[DFT-r2SCAN] V12Sn3Sb in Pmmm: main component Vzz of the EFG tensor at Sb = 1.81 ×10²¹ V/m², (Vxx − Vyy)/Vzz at the Sb site = 0.98, magnitude of the Sb quadrupole coupling constant = 23.7 MHz, highest ν_NQR(Sb) = 6.30 MHz
[DFT-r2SCAN] Rh2Cr2N in R-3m: main component Vzz of the EFG tensor at N = -0.26 ×10²¹ V/m², (Vxx − Vyy)/Vzz at the N site = 0.74, magnitude of the N quadrupole coupling constant = 0.130 MHz, highest ν_NQR(N) = 0.122 MHz
[DFT-r2SCAN] AuPd6Cr in P4/mmm: main component Vzz of the EFG tensor at Cr = 1.84 ×10²¹ V/m², (Vxx − Vyy)/Vzz at the Cr site = 0.00, magnitude of the Cr quadrupole coupling constant = 6.67 MHz, highest ν_NQR(Cr) = 3.33 MHz
[DFT-r2SCAN] PdNiCo in C2/m: main component Vzz of the EFG tensor at Co = 2.43 ×10²¹ V/m², (Vxx − Vyy)/Vzz at the Co site = 0.55, magnitude of the Co quadrupole coupling constant = 24.7 MHz, highest ν_NQR(Co) = 5.13 MHz, main component Vzz of the EFG tensor at Ni = -1.64 ×10²¹ V/m², (Vxx − Vyy)/Vzz at the Ni site = 0.64
[DFT-r2SCAN] CuNaF4 in P21/c: main component Vzz of the EFG tensor at Na = 1.29 ×10²¹ V/m², (Vxx − Vyy)/Vzz at the Na site = 0.54, magnitude of the Na quadrupole coupling constant = 3.24 MHz, highest ν_NQR(Na) = 1.70 MHz, main component Vzz of the EFG tensor at Cu = -24.8 ×10²¹ V/m², (Vxx − Vyy)/Vzz at the Cu site = 0.04
[DFT-r2SCAN] SnAg4Pd in C2/m: main component Vzz of the EFG tensor at Pd = 4.03 ×10²¹ V/m², (Vxx − Vyy)/Vzz at the Pd site = 0.38, magnitude of the Pd quadrupole coupling constant = 64.4 MHz, highest ν_NQR(Pd) = 18.8 MHz, main component Vzz of the EFG tensor at Sn = -8.38 ×10²¹ V/m², (Vxx − Vyy)/Vzz at the Sn site = 0.09
[DFT-r2SCAN] Al2Cu3La in Cmcm: main component Vzz of the EFG tensor at La = -4.36 ×10²¹ V/m², (Vxx − Vyy)/Vzz at the La site = 0.89, magnitude of the La quadrupole coupling constant = 21.7 MHz, highest ν_NQR(La) = 4.26 MHz, main component Vzz of the EFG tensor at Al = -0.71 ×10²¹ V/m², (Vxx − Vyy)/Vzz at the Al site = 0.52
[DFT-r2SCAN] Rh6Mo5W in Cmmm: main component Vzz of the EFG tensor at W = 3.66 ×10²¹ V/m², (Vxx − Vyy)/Vzz at the W site = 0.22